{"formula": "AlSbO4", "sg": "Pbcn", "xc": "DFT-r2SCAN", "cell volume V [Å³]": 237.6, "number of formula units Z": 4}
{"formula": "TiRh2As", "sg": "Fm-3m", "xc": "DFT-PBEsol", "cell volume V (16 atoms) [Å³]": 229.3}
{"formula": "Ti2VGe6", "sg": "C222", "xc": "DFT-r2SCAN", "cell volume V [Å³]": 275.5, "number of formula units Z": 2}
{"formula": "Fe6SiSn2", "sg": "P-62m", "xc": "PET-OMat-S (machine-learned potential)", "volume of the unit cell (Z = 1) [Å³]": 127.3}